[r2SCAN+rVV10] bismuth rhodium telluride (BiRhTe) (P2_13, #198), (2 2 1)-oriented surface (remark: may be polar): specific surface energy = 1.1 J m-2
[PET-OMAD-S (machine-learned potential)] rocksalt TiC (Fm-3m, #225), (110) biaxial strain, ε = +1.6%: lowest q = 0 optical phonon frequency ν_opt (minus sign if imaginary) = 476.3 cm^-1
[r2SCAN+rVV10] Ag3FeCl6 (P21/c): site magnetic moment (max.) = 3.90 Bohr magnetons, Js = 0.00 T, energy of the lowest non-ferromagnetic order relative to the ferromagnetic state = -19 meV per magnetic atom
[r2SCAN meta-GGA] lithium zirconium titanium arsenide (LiZrTiAs) (P4/nmm, #129): density = 5.27 g/cm3, cohesive energy = 4.43 eV per atom
[PBE+D3(BJ)] δ-GaSe, sheet, number of layers: 3: energy of cleavage = 0.3 J m-2
[r2SCAN meta-GGA] Ti2NH3 (P-3m1): net magnetic moment μ = 0.0 μB per atom
[HSE06 hybrid DFT] lead lutetium fluoride (PbLu2F8) (C2/m, #12): computed electronic band gap = 7.4 eV
[r2SCAN meta-GGA] lithium nickel copper silicide (LiNiCuSi) (F-43m, #216): r2SCAN resistivity of a square wire of width 8 nm at 300 K = 15.2 μΩ·cm